First-principles data

Within r2SCAN, the (011) surface of Ti3Pt5 [Ibam] (ending in half a plane of Pt over half a plane of Pt and Pt) is found to have a surface energy γ of 2.17 J/m2.
AgMn(SeO<sub>4</sub>)<sub>2</sub> [C2/m] was studied in r2SCAN, where its maximum integrated spin magnetization within an atomic sphere equals 3.26 μ_B.